Simulation summary

## half-Heusler ZrCoBi
DD-r²SCANH with spin-orbit coupling results
excess of the least direct gap over the band gap by DD-r2SCANH: 0.73 eV

## La4RhSb (C2/c, monoclinic)
DFT (r2SCAN) results
reflectance (450 nm): 42 %
reflectance (550 nm): 47 %
reflectance (633 nm): 52 %
reflectance (650 nm): 53 %

## chalcopyrite CuAlSe2 (I-42d), holes
HSE06+SOC results
highest power factor over relaxation time (with a coefficient of at least 100 microvolt per K, 300 K): 9.9 ×10¹⁰ W/(m K² s)

## Ca2V2Ni11Pd (I4/mmm, tetragonal), at 4 GPa
DFT (r2SCAN) results
change in volume: -2.536 %

## CuInSb2Se5 (Cmc21, orthorhombic)
hybrid DFT (HSE06) results
theoretical least direct gap: 1.00 eV
theoretical band gap with spin-orbit coupling: 0.95 eV
theoretical least direct gap with spin-orbit coupling: 0.95 eV

## Li4SrP2 (R-3m, rhombohedral)
hybrid DFT (HSE06) results
theoretical band gap: 1.64 eV

## CaTeF6 (Fm-3m, cubic)
hybrid DFT (HSE06) results
theoretical band gap: 5.75 eV

## Sb(01-15) on a Ga2Se3(010) substrate
r²SCAN+rVV10 with HSE06 band edges results
remark: this method failed a lab check: a barrier's change between two metals on one substrate
electron barrier: 1.18 eV
hole barrier: 0.88 eV

## Hf3TaV3C3Cl8 (P3m1, trigonal)
DFT (r2SCAN) results
shear modulus: 20 GPa
Young's modulus: 49 GPa

## CaAgTeF (P4/nmm, tetragonal)
DFT (r2SCAN) results
electron mass (in the ab plane): 0.27 m_e
electron mass (along c): 0.33 m_e

## tellurium (Te) (R-3, rhombohedral), p-type carriers
HSE06+SOC results
Seebeck coefficient at 300 K (doping 1e+18 per cm³): 542 μV/K
Seebeck coefficient at 300 K (doping 1e+19 per cm³): 348 μV/K
Seebeck coefficient at 300 K (doping 1e+20 per cm³): 182 μV/K
Seebeck coefficient at 300 K (doping 1e+21 per cm³): 72 μV/K

## InGaS3 (Cmc21, orthorhombic), In antisite on the Ga site, in the growth that favours it most
r²SCAN+rVV10 with HSE06 band edges results
formation energy with Fermi level at valence band top (charge +2): 0.05 eV
formation energy with Fermi level at valence band top (charge +1): 0.04 eV
formation energy with Fermi level at valence band top (charge 0): 0.15 eV
formation energy with Fermi level at valence band top (charge -1): 3.39 eV